Within DFT-r2SCAN, Zn2Ba3Sb4 (#12) is found to have a cell volume of 607.6 Å³ and a number of formula units Z of 2.
Pb6C5Ge (#156) was studied in DFT (LDA) (remark: doubtful: this method may have relaxed the cell to another structure than the given one), where its cell volume equals 242.8 Å³ and its number of formula units Z equals 1.
CrSc3O6 (#148) was studied in HSE06+D3, where its cell volume (hexagonal axes, Z = 6) equals 663.6 Å³ and its volume per atom equals 11.06 Å³.
HfZnO3 (#167) was studied in DFT-PBE, where its cell volume (hexagonal axes, Z = 6) equals 357.4 Å³ and its volume per atom equals 11.91 Å³.